{"compound": "AgCrTiS4", "space_group": "I212121", "method": "r²SCAN", "Ag-projected mean phonon frequency [cm⁻¹]": 95, "Cr-projected mean phonon frequency [cm⁻¹]": 214, "Ti-projected mean phonon frequency [cm⁻¹]": 176, "S-projected mean phonon frequency [cm⁻¹]": 257}
{"compound": "Co5GaMg2Si2", "space_group": "#127", "method": "r²SCAN", "plasma frequency [eV]": 2.19, "rms band velocity at the Fermi level [×10⁵ m/s]": 2.70, "λ × ρ_0 [×10⁻¹⁶ Ω m²]": 31.1, "lowest free-carrier plasma energy [eV]": 1.72, "ħω_p (max) [eV]": 2.92, "resistivity × MFP along the best axis [×10⁻¹⁶ Ω m²]": 17.9}
{"compound": "zinc blende GeSi", "system": "B_Ge–H_i pair, compositionally ordered alloy", "method": "HSE06", "complex binding energy (energy cost of separating the pair) for Fermi level at the valence band maximum [eV]": 0.79, "complex binding energy (energy cost of separating the pair) for Fermi level in the middle of the gap [eV]": 0.68, "complex binding energy (energy cost of separating the pair) for Fermi level at the conduction band minimum [eV]": -0.13, "complex binding energy (energy cost of separating the pair) for neutral defects [eV]": 1.59}
{"compound": "Ge3Ni4RuY2", "space_group": "#115", "method": "r²SCAN", "mean Y Bader volume [Å³]": 14.8, "mean Ni Bader volume [Å³]": 14.3, "mean Ru Bader volume [Å³]": 18.3, "mean Ge Bader volume [Å³]": 17.5}
{"compound": "Al2GePt8", "space_group": "#12", "method": "r²SCAN", "absorption cross section per particle volume (C_abs/V) for a small sphere immersed in water, 400 to 700 nm [μm²/μm³]": 16, "absorption cross section per particle volume (C_abs/V) for a small sphere immersed in water, 700 to 1350 nm [μm²/μm³]": 4.4}
{"compound": "NdS6Sm3", "space_group": "#11", "method": "r2SCAN+rVV10", "energy offset between the first and second valence bands [eV]": 0.37}
{"compound": "Al2Fe", "space_group": "#62", "method": "r²SCAN", "computed band gap [eV]": 0.00}
{"compound": "La2O11Ti4", "space_group": "#15", "method": "HSE06", "ion-clamped dielectric constant": 4.49, "index of refraction (n)": 2.12, "birefringence magnitude": 0.106, "reflectance R (hν < E_g)": 0.129, "electronic polarisability [Å³ per formula unit]": 27.6}
{"compound": "vanadium(II) fluoride", "space_group": "#58", "system": "temperature: 300", "method": "Boltzmann equation in PET-OMat, on a structure that the potential relaxed and DFT didn't", "average κ_L at 300 K (MLIP, BTE) [W m⁻¹ K⁻¹]": 11.61, "average isotopically pure lattice thermal conductivity at 300 K (BTE, machine-learning potential) [W m⁻¹ K⁻¹]": 11.61, "mode-averaged relative phonon linewidth ⟨Γ/ω⟩ (MLFF + BTE, 300 K) [%]": 1.20, "fractional contribution of the wave-like channel to κ_ph at T = 300 K from the BTE using a machine-learning potential (MLP) [%]": 5.00, "Γ_4ph/Γ_total of heat-carrying modes (300 K, BTE, ML potential) [%]": 9.0, "cutoff MFP giving half of the total lattice thermal conductivity at 300 K by the BTE with a machine-learned force field [nm]": 23.2}
{"compound": "quartz-type BAsO4", "space_group": "P3121", "method": "r²SCAN", "B-projected mean phonon frequency [cm⁻¹]": 804, "As-projected mean phonon frequency [cm⁻¹]": 343, "O-projected mean phonon frequency [cm⁻¹]": 538}
{"compound": "Br4KMnRb", "space_group": "#11", "method": "r2SCAN+U+rVV10", "zz component of the Rb electric-field-gradient tensor in its principal axis system [×10²¹ V/m²]": -1.50, "EFG asymmetry parameter η at the Rb site": 0.22, "absolute value of eQV_zz/h at the rubidium nucleus [MHz]": 4.85, "highest nuclear quadrupole resonance frequency of rubidium [MHz]": 2.44, "zz component of the K electric-field-gradient tensor in its principal axis system [×10²¹ V/m²]": -0.86, "EFG asymmetry parameter η at the K site": 0.82}
{"compound": "Co2FeW", "space_group": "#123", "method": "r²SCAN", "magnetic moment per atom [μB/atom]": 0.49}